First-principles data

r2SCAN predicts that CoIn2Si2 in C2/m (on the lattice of CoAl2Si2) has a density of states within about 0.2 eV of the Fermi level of 0.301 states/eV per atom.
r2SCAN+rVV10 gives monoclinic AgMg2InSe4 in Cm, monoclinic a band centre from the valence band top (filled shells, Se 4p) of -2.81 eV.
PBEsol+DMFT predicts that Cr8InGa in P4/m (+3% shear strain between [110] and [001]) has a largest lasting moment of a d shell in the paramagnet of 0.231 μB, a largest instantaneous moment of a d shell of 2.017 μB and a mass enhancement of the quasiparticles of 1.334.
LDA predicts that InGaS2 in C2/c has a calculated band gap of 0.62 eV.
r2SCAN+rVV10 gives Hg2TcCl8 in C2/m a largest spin moment within a sphere of 2.01 μB.
r2SCAN+rVV10 with HSE06 band edges predicts that cubic SrTe(100) on top of tetragonal CuInS2(110) has a valence offset (film less substrate) of -0.17 eV and a conduction offset (film less substrate) of 0.84 eV.
r2SCAN predicts that tetragonal Pd4Ag3 in I4/mmm, tetragonal has a reflectance (450 nm) of 56 %, a reflectance (550 nm) of 62 %, a reflectance (633 nm) of 64 % and a reflectance (650 nm) of 64 %.
r2SCAN predicts that tetragonal PtCu4Zn5 in P4/mmm, tetragonal has a mean Bader charge (Pt) of -0.73 e, a mean Bader charge (Cu) of -0.16 e and a mean Bader charge (Zn) of 0.28 e.